compound; symmetry; system; theory; remark; result
bixbyite indium(III) oxide; -; zirconium–carbon complex (Zr_In–C_O); HSE; C_O–Zr_In(+2) has rearranged away from the named sites; "metastable trap level Et − Ev (3+/2+) 1.90 eV; metastable trap depth Ec − Et (3+/2+) 0.70 eV; metastable trap level Et − Ev (2+/+) 2.52 eV; metastable trap depth Ec − Et (2+/+) 0.08 eV"
zincblende gallium(III) arsenide; -; vacancy–sulfur complex (V_As–S_As); HSE; S_As–v_As can rearrange into a lower defect; "metastable trap level Et − Ev (2+/+) 0.57 eV; metastable trap depth Ec − Et (2+/+) 0.78 eV"
zincblende indium(III) phosphide; No. 216; sulfur–oxygen complex (S_P–O_P); HSE; the host may rearrange around O_P–S_P(0); "metastable trap level Et − Ev (+/0) 0.85 eV; metastable trap depth Ec − Et (+/0) 0.51 eV"
Si2N2O; Cmc21; O on N's site next to interstitial H; HSE; the host may rearrange around O_N–H_i(-2); "metastable trap level Et − Ev (−/2−) 4.91 eV; metastable trap depth Ec − Et (−/2−) 1.69 eV"
copper(I) oxide; No. 224; hydrogen–vacancy complex (H_i–V_O); r²SCAN; the atom fills the vacancy; metastable trap level Et − Ev (+/0) 0.25 eV
monoclinic ZrO2; P21/c; La on Zr's site next to Mg on Zr's site; r²SCAN; -; metastable trap level Et − Ev (2−/3−) 1.10 eV
β-silicon nitride; -; vacancy–hafnium complex (V_Si–Hf_Si); r²SCAN; "Hf_Si–v_Si(-4) may not be converged; Hf_Si–v_Si can rearrange into a lower defect"; metastable trap level Et − Ev (3−/4−) 2.07 eV
zinc-blende AlAs; F-43m; interstitial H; r²SCAN; -; "metastable trap level Et − Ev (+/0) 1.32 eV; metastable trap level Et − Ev (0/−) 0.31 eV"
wurtzite beryllia; No. 186; vacancy–lithium complex (V_O–Li_Be); r²SCAN; -; metastable trap level Et − Ev (−/2−) 8.44 eV
c-boron arsenide; -; hydrogen–beryllium complex (H_i–Be_B); r²SCAN; -; "metastable trap level Et − Ev (0/−) 1.26 eV; metastable trap level Et − Ev (−/2−) 1.16 eV"
alpha-aluminum oxide; No. 167; vacancy–lanthanum complex (V_Al–La_Al); HSE; "La_Al–v_Al(+2) can rearrange into a lower defect; the host may rearrange around La_Al–v_Al(+2); La_Al–v_Al can rearrange into a lower defect"; "metastable trap level Et − Ev (2+/+) 1.19 eV; metastable trap depth Ec − Et (2+/+) 6.91 eV"
HZO; No. 7; tungsten–magnesium complex (W_Hf–Mg_Hf), chemically ordered alloy; r²SCAN; "some electrons of Mg_Hf–W_Hf(-5) may be the host's own; Mg_Hf–W_Hf(-5) may not be converged"; metastable trap level Et − Ev (4−/5−) 4.37 eV
4H-silicon carbide; No. 186; vacancy–boron complex (V_Si–B_C); HSE; "B_C–v_Si(0) can rearrange into a lower defect; B_C–v_Si can rearrange into a lower defect"; "metastable trap level Et − Ev (+/0) 0.04 eV; metastable trap depth Ec − Et (+/0) 3.10 eV"
hexagonal La2O3; P-3m1; C on O's site; PBE0; -; metastable trap level Et − Ev (+/0) 3.35 eV
cubic scandia; No. 206; hydrogen–fluorine complex (H_i–F_O); r²SCAN; -; "metastable trap level Et − Ev (2+/+) 4.20 eV; metastable trap level Et − Ev (+/0) 1.14 eV"